Simulation summary

We ran r2SCAN+rVV10 on hexagonal Co(0001) on top of rhombohedral MgTiO3(0001) (remark: this method failed a lab check: work of separation) and found that its ideal work of separation (W_sep) is 0.84 J m-2.
When Cs3UNp2Se6 [C2/m, no. 12] is calculated with r2SCAN+rVV10, the spin splitting between the valence band edges is 2.19 eV and the absolute difference between majority- and minority-spin CBM energies is 0.39 eV.
When post-perovskite CaPtO3 is calculated with hybrid DFT (HSE06), the calculated minimum direct energy gap is 3.24 eV.
When GeIr2O5 [Cc, no. 9] is calculated with DFT (r2SCAN), the site magnetic moment (max.) is 0.05 μ_B, the saturation magnetisation μ_0M_s is 0.01 T and the absolute spin polarisation at the Fermi level is 1 %.
When La2MgSn [Fm-3m, no. 225] is calculated with DFT (r2SCAN), the N(E_F) including spin-orbit coupling is 0.63 per eV per atom.
We ran DFT (r2SCAN) on Pd5Ge3 [C2/c] and found that its ⟨q_Bader⟩(Pd) is -0.25 e and its ⟨q_Bader⟩(Ge) is 0.42 e.
When Sb on Te's site in In2Te3 [I41md] (site 8b at 0 0.24 0.23) is calculated with r2SCAN+rVV10 with HSE06 band edges, the transition level ε(1+/0) measured from the VBM is 0.37 eV, the donor ionization energy (1+/0) is 1.55 eV, the acceptor ionization energy (0/1−) is 0.58 eV and the transition level ε(0/1−) measured down from the CBM is 1.33 eV.
We ran r2SCAN+rVV10 shifted to the HSE06 gap on Ba6N3IBr2 [P-3m1, no. 164] and found that its calculated onset energy in excess of the band gap E_g is 0.52 eV, its E_onset (direct absorption, α = 10/μm) is 2.96 eV, its α at 589 nm (direct transitions only) is 0.18 per μm and its ideal PCE at 0.5 μm absorber thickness (direct transitions only) is 12.8 %.
We ran Boltzmann equation in the hybrid HSE06 on CuAu2O4 [I41/a, no. 88] (temperature: 300) and found that its mean fractional phonon linewidth ⟨Γ/ω⟩ at room temperature from HSE06 is 0.8 % and its relative coherence contribution to the lattice thermal conductivity at room temperature (BTE, HSE06) is 0.38 %.
When Sb2Al5P4As3 [R3m, no. 160] is calculated with DFT (PBEsol), the heat of formation is -0.19 eV per atom.
We ran r2SCAN+rVV10 on rhombohedral Bi2Te3(0001) on top of tetragonal MgF2(100) and found that its ideal work of separation (W_sep) is 0.159 J m-2, its minimum interfacial distance is 3.21 Å and its interface dipole Δ is 0.0283 eV.
We ran hybrid DFT (HSE06) on BAs3N [P1, no. 1] and found that its calculated minimum direct energy gap is 2.09 eV and its calculated energy gap including spin-orbit interaction is 2.04 eV.